orthorhombic sodium zinc sulfide (Na2ZnS2) in Ibam, No. 72; r2SCAN meta-GGA; B/G: 2.25; longitudinal sound velocity v_L: 4.51 km s⁻¹; transverse speed of sound: 2.38 km s⁻¹; mean sound velocity v_m: 2.66 km s⁻¹; Debye temperature θ_D: 288 K; glass limit of κ_lat: 0.68 W m⁻¹ K⁻¹
CrMnIrSi in F-43m, Sn substituting for Si, 1 in 8; r2SCAN meta-GGA; density of electronic states g(E) within roughly 0.4 eV on either side of the Fermi level: 0.362 states/eV per atom; electron spin polarization in an energy window around E_F: 53.93 %; net μ_spin per cell: 64 μB; maximum local spin moment: 4.004 μB
tetragonal ordered VFe2Ge0.5Si0.5 in P4/mmm, No. 123; r2SCAN meta-GGA (remark: metallic, and in good metals electrons carry most of the heat); B/G: 1.66; longitudinal sound velocity v_L: 6.75 km s⁻¹; transverse speed of sound: 3.90 km s⁻¹; mean sound velocity v_m: 4.33 km s⁻¹; Debye temperature θ_D: 571 K; glass limit of κ_lat: 1.6 W m⁻¹ K⁻¹
La10Tc2Br15 in P-1; r2SCAN+rVV10; atomization energy per atom: 4.64 eV/atom; ρ: 4.87 g/cm3
Ag3CuIn4Te8 in P-4, electrons; HSE06+SOC; Seebeck coefficient α for a doping density of 1e+18/cm³ at 900 K: -332 μV/K; Seebeck coefficient α for a doping density of 1e+19/cm³ at 900 K: -166 μV/K; Seebeck coefficient α for a doping density of 1e+20/cm³ at 900 K: -96 μV/K
orthorhombic cesium copper niobium sulfide (Cs2CuNbS4) in Fddd, No. 70; r2SCAN+rVV10; calculated electronic band gap: 1.9 eV
tetragonal Ge1 Si3 Ta1 W1 in P4mm, No. 99, -0.8% (100) biaxial strain; PET-MAD-S 1.6 (machine-learned potential); lowest zone-centre optic mode frequency (negative when imaginary): 132.9 cm-1
ferroelectric orthorhombic ZrO2 (100)/tetragonal HfO2 (001) interface; r2SCAN+rVV10; interfacial work of separation: 3.55 J/m²; d_min (film–substrate): 2.14 Å; interfacial dipole shift: -0.43 eV
orthorhombic H9 In1 N2 O8 P2 in Fdd2, No. 43; r2SCAN meta-GGA; m_e* along c: 0.43 m_0; electron effective mass along a: 0.48 m_0; electron effective mass along b: 0.50 m_0
C10H14CoN8O2 in P-1; r2SCAN+rVV10; stiffness matrix element C45: 0.0 GPa; stiffness matrix element C46: -1.9 GPa; stiffness matrix element C56: 2.9 GPa
monoclinic C13H18F3NO4 in P21, No. 4; r2SCAN+rVV10; mean atoms-in-molecules (AIM) charge on C: 0.50 e; mean atoms-in-molecules (AIM) charge on H: 0.08 e; mean atoms-in-molecules (AIM) charge on O: -1.16 e; mean atoms-in-molecules (AIM) charge on N: -1.23 e; mean atoms-in-molecules (AIM) charge on F: -0.68 e
monoclinic rubidium gallium chromium oxide (RbGaCr2O8) in C2/m, No. 12; r2SCAN meta-GGA; root-mean-square displacement of Rb along one axis at 298 K: 0.152 Å; root-mean-square displacement of Ga along one axis at 298 K: 0.096 Å; root-mean-square displacement of Cr along one axis at 298 K: 0.094 Å; root-mean-square displacement of O along one axis at 298 K: 0.128 Å
tetragonal Yb-Ru-Ga compound Yb2Ru3Ga10 in P4/mbm, No. 127; r2SCAN meta-GGA; mean Bader atomic volume of ytterbium: 14.9 Å³; mean Bader atomic volume of ruthenium: 19.0 Å³; mean Bader atomic volume of gallium: 16.0 Å³
SiC in P42/mnm, -2% uniaxial strain along [100]; evGW@r2SCAN; calculated electronic band gap: 3.2 eV; vs lab value: unstrained SiC (hexagonal, P63mc): band gap = 3.0 eV (293 K)
trigonal mercury uranium fluoride (Hg3UF6) in P-31m, No. 162; r2SCAN+rVV10; unscreened plasma energy of the conduction electrons: 5.62 eV; minimum unscreened plasma energy over polarizations: 0.04 eV; energy of the lowest-lying plasmon: 3.83 eV; photon-energy span of the clear window above the plasmon: 1.61 eV; LSPR quality factor −ε′/ε″ (λ = 633 nm): 4.7; α_s (opaque sample): 36 %
tetragonal Fe-Ir-Al compound Fe4IrAl5 in P4/mmm, No. 123, (110) facet, 8.2-Å-thick slab; HSE06 hybrid DFT; net magnetic moment μ: 1.0 Bohr magnetons per atom
monoclinic Ba2 Cl1 F7 Zn2 in P21/m, No. 11; r2SCAN meta-GGA; hull distance: 0.0 meV per atom; atomization energy per atom: 4.47 eV/atom; ρ: 5.02 g/cm3
monoclinic barium gold nitride (Ba5Au2N2) in C2/m, No. 12; r2SCAN+rVV10; V/N: 34 Å^3/atom
triclinic lutetium zirconium oxide (Lu4Zr3O12) in P-1, No. 2; the study of doping limits (r2SCAN, against HSE06's band edges); depth of the n-type pinning level below the bottom of the conduction band: 0.96 eV; E_F − E_V at the p-type doping limit: 2.09 eV
C2N2O6S2 in C2/c, at 1.5 GPa; HISS (remark: doubtful); hole effective mass m_h* harmonically averaged over directions: 6.234 m_0
BaGa2SiS6 in P1; r2SCAN meta-GGA; stiffness matrix element C44: 23.4 GPa; stiffness matrix element C55: 11.5 GPa; stiffness matrix element C66: 20.6 GPa; stiffness matrix element C14: 4.8 GPa; stiffness matrix element C15: 0.1 GPa; stiffness matrix element C16: 3.8 GPa
rhombohedral La-Ni-Zn compound LaNi2Zn in R-3m, No. 166; r2SCAN meta-GGA (remark: metallic, and in good metals electrons carry most of the heat); B/G: 2.56; longitudinal sound velocity v_L: 4.21 km s⁻¹; transverse speed of sound: 2.14 km s⁻¹; mean sound velocity v_m: 2.39 km s⁻¹; Debye temperature θ_D: 272 K; glass limit of κ_lat: 0.69 W m⁻¹ K⁻¹
monoclinic sodium silver uranium selenide (Na2AgU2Se6) in C2/m, No. 12; r2SCAN+rVV10; density of states effective mass for electrons: 3.2 m_0; effective density of states in the conduction band at 300 K: 1.5e+20 cm^-3; splitting between the lowest CB and the next like-spin CB: 0.02 eV; hole effective mass m_p*: 1.4 m_0; valence-band density-of-states effective mass: 2.3 m_0; effective DOS N_v (T = 300 K): 8.7e+19 cm^-3
Ti3VCr2N6 in C2/m; HSE06 hybrid DFT; formation energy per atom: -1.4 eV/atom
orthorhombic ordered Zr0.5Ti0.5NbN2 in Pmmm, No. 47; HSE06 hybrid DFT; calculated electronic band gap: 0.0 eV
CaCoNiSi2 in I-4m2, (103) surface, ending in Ni over Si; r2SCAN meta-GGA; electron work function: 3.9 eV
tetragonal chromium vanadium oxide (Cr2VO6) in P42/mnm, No. 136; r2SCAN, with independent particles; film k at 365 nm: 1.37; film refractive index at 365 nm: 2.91
monoclinic zirconium iridium bismuth antimonide (Zr2Ir2BiSb) in Pm, No. 6; r2SCAN meta-GGA; nearest-neighbour Zr–Ir distance: 2.70 Å; nearest-neighbour Ir–Sb distance: 2.72 Å; nearest-neighbour Ir–Bi distance: 2.77 Å
trigonal Co1 O2 Se2 Sr2 Zn1 in P3m1, No. 156; r2SCAN meta-GGA; ∂E_g/∂p: -21.0 meV/GPa; calculated band gap volume deformation potential: 1.31 eV; calculated direct-gap volume deformation potential a_V: 1.31 eV; relative change in magnetic moment per unit volumetric strain, (dM/M)/(dV/V): 0.17; incompressibility K: 62.4 GPa
trigonal ordered Hf0.25Zr0.75S0.25Te1.75 in P3m1, No. 156; rev-vdW-DF2; density of electronic states g(E) within roughly 0.4 eV on either side of the Fermi level: 0.278 states/eV per atom
triclinic C18H20CuN6O10 in P-1, No. 2; r2SCAN+rVV10; mean Bader atomic volume of copper: 10.2 Å³; mean Bader atomic volume of carbon: 7.7 Å³; mean Bader atomic volume of oxygen: 16.8 Å³; mean Bader atomic volume of nitrogen: 13.1 Å³; mean Bader atomic volume of hydrogen: 5.8 Å³
NaIF2 in P63/mmc; r2SCAN meta-GGA; hole effective mass m_h* harmonically averaged over directions: 0.837 m_0